Calculated properties

Calculations on a (0001) slab of gallium(II) oxide (GaO) (R-3m) with r2SCAN+rVV10 yield a surface semilocal ionisation energy of 6.63 eV and a surface semilocal electron affinity of 5.46 eV.
Calculations on a (0 1 -1) slab of Cs4NbAsS3 (P1) with r2SCAN+D3 (remark: about 0.5 eV more on a face of like energy) yield a surface semilocal ionisation energy of 2.80 eV and a surface semilocal electron affinity of 0.81 eV.